Within HSE, Cd₄Te₂SeS(1 1 0) (I4̄2m) (Cd₂Te₂ termination above Cd₂SeS, from the bulk band edges) is found to have a surface electron affinity χ of 4.67 eV.

The (0001) surface of Tl4V2O7 (P-3m1) (ending in Tl over 3 O, from the bulk band edges) was studied in HSE, where its surface electron affinity χ equals 2.16 eV.

The (100) surface of SrZnPF (P4/nmm) (ending in SrZnPF over SrZnPF, from the bulk band edges) was studied in r²SCAN, where its surface electron affinity χ equals 2.65 eV.

Within HSE, double perovskite LiLa₂IrO₆(0 1 1) (O termination above La, from the bulk band edges) is found to have a surface electron affinity χ of 3.26 eV.

Within r²SCAN, the (111) surface of CaRuO4 (Pbcn) (ending in half a plane of O over O, half a plane of O and 2 O, from the bulk band edges) is found to have a surface electron affinity χ of 5.41 eV.

Within SCAN, RbNaO(1 0 0) (P4/nmm) (film 4.0 angstroms in thickness) is found to have a surface electron affinity χ of 0.96 eV.

CaTiF₅(1 1 0) (C2/c) (F termination above F and Ca, from the bulk band edges) was studied in r²SCAN+U, where its surface electron affinity χ equals 2.99 eV.

Within r²SCAN+D3(BJ), alpha-sodium metavanadate(0 0 1) (film 11.1 angstroms in thickness) is found to have a surface electron affinity χ of 3.76 eV.

CuAu₂F₈(0 0 1) (P2₁/c) (a half-occupied layer of Au₂F₆ termination above F, from the bulk band edges) was studied in r²SCAN, where its surface electron affinity χ equals 7.15 eV.

aragonite calcium carbonate(0 0 1) (film 7.9 angstroms in thickness) was studied in HSE, where its surface electron affinity χ equals 0.71 eV.

Within r²SCAN+U, a (1 1 0)-oriented surface of Ni₃Mo₂O₈(TeO₃) (C2/m) (O termination above Ni, O (out of MoO₂), MoO (out of MoO₂), O and O, from the bulk band edges) is found to have a surface electron affinity χ of 3.74 eV.

Within r²SCAN+rVV10, InAl₂As₃(1 0 1) (Cc) (As termination above InAl₂As, from the bulk band edges) is found to have a surface electron affinity χ of 3.69 eV.

Within LDA, Cu₂InAlS₂Se₂(1 0 0) (C2) (film 11.0 angstroms in thickness) is found to have a surface electron affinity χ of 3.96 eV.

SrGeOSe₂(1 0 3) (P2₁2₁2₁) (SrO (out of SrO₂Se) termination above Se, Se, OSe (out of SrO₂Se) and GeSe, from the bulk band edges) was studied in r²SCAN, where its surface electron affinity χ equals 3.21 eV.

Within HSE, LaMo₂SbO₉(0 1 0) (C2/c) (2 Sb termination above 2 O, 2 O and 6 O, from the bulk band edges) is found to have a surface electron affinity χ of 2.65 eV.

NaCuZr₂F₁₁(0 0 1) (P1̄) (a half-occupied layer of Na termination above F, from the bulk band edges) was studied in r²SCAN, where its surface electron affinity χ equals 5.72 eV.